Sc₃SeS₂ (Immm, No. 71) by r2SCAN meta-GGA -> cell volume (Z = 2) 222.8 Å³
Co₂IrSn (P-3, No. 147) by r2SCAN meta-GGA -> conventional cell volume 244.8 Å³, number of atoms in the cell 16